Calculated properties

r2SCAN gives Al3YbLaO7 [P21, #4] a states at the Fermi level per eV per atom of its element (La 5d) of 0.006, a states at the Fermi level per eV per atom of its element (La 4f) of 0.003, a states at the Fermi level per eV per atom of its element (Yb 5d) of 0.004, a states at the Fermi level per eV per atom of its element (Yb 4f) of 1.89, a states at the Fermi level per eV per atom of its element (Al 3p) of 0.001 and a states at the Fermi level per eV per atom of its element (O 2p) of 0.001. r2SCAN predicts that BaSn3 [R-3m] has a states at the Fermi level per eV per atom of its element (Ba 5d) of 0.45, a states at the Fermi level per eV per atom of its element (Sn 5s) of 0.059 and a states at the Fermi level per eV per atom of its element (Sn 5p) of 0.43. r2SCAN gives Au3Pd2Sr [P6/mmm, #191] a states at the Fermi level per eV per atom of its element (Sr 4d) of 0.17, a states at the Fermi level per eV per atom of its element (Pd 4d) of 0.17 and a states at the Fermi level per eV per atom of its element (Au 5d) of 0.076. r2SCAN gives Ga2CoCa [Cmcm, #63] a states at the Fermi level per eV per atom of its element (Ca 3d) of 0.35, a states at the Fermi level per eV per atom of its element (Co 3d) of 1.26, a states at the Fermi level per eV per atom of its element (Ga 4s) of 0.044 and a states at the Fermi level per eV per atom of its element (Ga 4p) of 0.40.